DFT results

Compound, Symmetry, Functional, Result
Ca2 S1 Se1, P4/mmm, PET-MAD-S 1.6+D3(BJ) (machine-learned potential), cell volume V 96.91 Å³; number of formula units Z 1
Cu2 In1 La1 O5, Pc, r²SCAN, unit cell volume (72 atoms) 964.1 Å³
Cl2 O2 Sr2 Zn1, I4/mmm, r²SCAN, conventional cell volume (14 atoms) 252.6 Å³
Pt2 Si1 Y1, Pnma, GGA-PBE, cell volume (16 atoms) 283.2 Å³
C1 Ge1 Sn1 V1, R3m, rev-vdW-DF2, cell volume (hexagonal axes) 214.8 Å³; number of formula units Z 3
Cd2 Se1 Te1, P-4m2, GGA-PBE, volume of the conventional unit cell 130.5 Å³; number of atoms in the cell 4; volume per atom 32.63 Å³
rutile titanium dioxide, -, GGA-PBEsol, conventional cell volume 62.11 Å³; number of atoms in the cell 6
In2 P2 S2 Se3 Te3, P1, r²SCAN, cell volume V 372.6 Å³; number of formula units Z 1; volume per atom 31.05 Å³
Al1 La2 Li3 Sn4, P-4m2, r²SCAN, volume of the conventional unit cell 233.2 Å³; number of formula units Z 1
CoIrBi6, C2/m, r²SCAN+rVV10, unit cell volume 872.6 Å³; number of atoms in the cell 32
Ga2AlAs3, P3m1, RPBE, unit cell volume (Z = 1) 148.4 Å³; volume per atom 24.73 Å³
Al7 Cu1, C2/m, EAM (force field), volume of the conventional unit cell 256.6 Å³; number of atoms in the cell 16; volume per atom 16.04 Å³
Al3 Ga1 Pd2 Pt2 Zr4, Imm2, GGA-PBEsol, cell volume 402.5 Å³; number of atoms in the cell 24
SnSi3, P3m1, GFN1-xTB (tight binding), unit cell volume (4 atoms) 96.47 Å³
Hg6 S1 Se2 Te3, Pmm2, PET-OMAD-S (machine-learned potential), cell volume 372.7 Å³; number of atoms in the cell 12
Ga2 In1 Mg1, P4/mmm, r²SCAN, volume of the conventional unit cell (Z = 1) 80.24 Å³
B1 In3 N4, Pm, GFN1-xTB (tight binding), conventional cell volume 114.2 Å³; number of formula units Z 1
Al2 La3 O9 Ru1, P4/mmm, GGA-PBEsol, unit cell volume 167.9 Å³; number of atoms in the cell 15
Ag3 Ca1 O13 P3, P2_1/m, r²SCAN, cell volume 511.6 Å³; number of formula units Z 2
dicalcium ruthenate, Pbca, r²SCAN, volume of the unit cell (28 atoms) 357.0 Å³
C8H5LiO4, P2_1/c, r²SCAN+rVV10, cell volume 663.8 Å³; number of atoms in the cell 72
Ga1 Ni2 Pt1, Cmcm, r²SCAN, unit cell volume (16 atoms) 199.7 Å³
K1 Na2 Tl2, R-3m, r²SCAN, "unit cell volume (hexagonal axes, 15 atoms) 452.7 Å³; volume per atom 30.18 Å³"
Cs1 In1 S6 Sn2, P-31m, GGA-PBE, volume of the conventional unit cell 317.6 Å³; number of formula units Z 1; volume per atom 31.76 Å³
Fe4 Ni1 Pt3, Pmmm, GAM, unit-cell volume (8 atoms) 109.8 Å³
Cd1 Cr1 Sn1, P4/nmm, rVV10, volume of the unit cell 128.9 Å³; number of formula units Z 2; volume per atom 21.48 Å³
TaO2, R-3m, r²SCAN+D3(BJ), unit cell volume (hexagonal axes) 222.6 Å³; number of formula units Z 6
CuAu-I ordered InGaAs2, P-4m2, PBE+D3, unit cell volume (4 atoms) 104.2 Å³
Br7 Na3 Ru1, Cm, r²SCAN+rVV10, unit cell volume (22 atoms) 696.7 Å³
iron monoantimonide, P6_3/mmc, CHGNet 0.3.0 (machine-learned potential), cell volume V (4 atoms) 70.60 Å³
copper antimony disulfide, Pnma, r²SCAN, unit cell volume (Z = 4) 356.8 Å³
Ag1 Au1, P4/mmm, GGA-PBEsol, conventional cell volume 33.51 Å³; number of atoms in the cell 2